* chromic fluoride in R-3c, no. 167, transition: Néel: HSE06 fit to orders, Monte Carlo Néel temperature by the fit to orders in HSE06 26 K [lab value: Néel temperature 69.8 K (VF3 type, canted antiferromagnet)]
* rhombohedral BiFeO3 in R3c, transition: Néel: HSE06 fit to orders, Monte Carlo Néel temperature by the fit to orders in HSE06 499 K [lab value: Néel temperature 370 °C (G-type)]
* BaFe$_4$O$_8$Sr in P-31m, no. 162: HSE06 fit to orders, Monte Carlo (remark: classical, and 726 K with the quantum factor) Néel temperature by the fit to orders in HSE06 519 K